Simulation summary

According to HSE06+BSE, KHBr2 [R-3m, #166] has a binding energy of the first direct exciton of 1.262 eV, a photon energy of the first optically allowed exciton resonance of 4.358 eV and a BSE refractive index at 589 nm of 1.795.

At the r²SCAN level, Ac(HF)(BF4)2F [P21/m] shows a number of 1s electrons per hydrogen atom in filled states of 0.3, an occupied H 1s band centre relative to the VBM of -5.74 eV, a number of 2p electrons per fluorine atom in filled states of 5.5 and an occupied F 2p band centre relative to the VBM of -2.02 eV.